compound & space group & theory & remark & result \\
\hline
La2Th3Sn3B & P63/mcm & r²SCAN+rVV10 & - & cell volume V (18 atoms) 519.5 Å³ \\
SnAgF6 & P-1 & LDA & doubtful & cell volume 104.4 Å³; number of formula units Z 1 \\